DFT results

Zn3Sb4O6F6 [I-43m], (110) surface, ending in F (out of O2F2) over Zn2F2, from the bulk band edges; HSE06; VBM depth below vacuum: 8.38 eV
CuHg2InSe4 [I-4]; PBEsol (remark: without LO-TO splitting); highest Γ-point phonon frequency: 209 1/cm
Eu6In2NH [#225]; r2SCAN+rVV10; absolute value of eQV_zz/h at the indium nucleus: 83.3 MHz; maximum indium nuclear quadrupole resonance (NQR) frequency: 13.9 MHz; electric field gradient Vzz at N: 0.41 ×10²¹ V/m²; N quadrupolar asymmetry parameter ηQ: 0.00; absolute value of eQV_zz/h at the nitrogen nucleus: 0.205 MHz; maximum nitrogen nuclear quadrupole resonance (NQR) frequency: 0.154 MHz
SnPt3Te8 [#164]; LDA; density of states within about 0.4 eV of the Fermi energy: 0.330 states/eV per atom
Ca2Sn3O8 [C2/m]; r2SCAN with independent particles and HSE06's gap, where absorption reaches 1 per μm (remark: by direct transitions alone, 0.39 eV above the indirect gap); photon energy at which the absorption coefficient reaches 1 μm⁻¹: 4.76 eV
Y4CuAg2In [#166]; PET-MAD-S 1.6 (machine-learned potential); formation enthalpy: -0.38 eV/atom
Li3Sc2PaS6 [#12]; r2SCAN; density of states at the Fermi energy including spin-orbit interaction: 0.37 per eV per atom
LaRh2Sn [#166]; r2SCAN; volume-normalised absorption cross-section of a small spherical particle in water over 400–700 nm: 16 μm²/μm³; volume-normalised absorption cross-section of a small spherical particle in water over 700–1350 nm: 6.3 μm²/μm³
Cs2FeBrF6 [I4/mmm]; HSE06; net magnetic moment μ: 0.50 μ_B/atom
YWB4 [#65]; r2SCAN+rVV10; modulus of rigidity (G): 206 GPa; Young modulus: 477 GPa
AgZr4S8 [#216]; r2SCAN; ⟨V_Bader⟩(Ag): 21.6 Å3; ⟨V_Bader⟩(Zr): 12.7 Å3; ⟨V_Bader⟩(S): 28.5 Å3
CaLaGa3OS6 [P21]; r2SCAN; minimum gallium–oxygen bond distance d_min: 1.88 angstrom; minimum gallium–sulfur bond distance d_min: 2.20 angstrom; minimum lanthanum–oxygen bond distance d_min: 2.50 angstrom; minimum calcium–oxygen bond distance d_min: 2.70 angstrom
Sc3AgO [#140]; r2SCAN; mean imaginary dielectric constant ε₂ due to interband transitions at wavelengths of 800 to 2500 nm: 23
AgCu2TaSe4 [P-42m], (101) surface, ending in half a plane of AgCuSe2 over Se, from the bulk band edges; HSE06; VBM depth below vacuum: 5.70 eV
Hf2TiW3C2 [#156], (0001) in-plane biaxial strain of +2.25%, no out-of-plane cell relaxation; PBEsol; computed band gap: 0.00 eV
In5SnSb2AsTe [#1], +3% isotropic strain within the (001) plane; r2SCAN; mean atomic volume: 35.5 Å^3/atom